Simulation summary

Task: estimate the r²SCAN+U result for KWO(P2O7) (P21/c).
Answer: unit-cell volume 693.6 Å³, number of formula units Z 4 and volume per atom 14.45 Å³